With PBEsol, we obtain for VTc in Pm-3m a unit cell volume (2 atoms) of 26.68 Å³.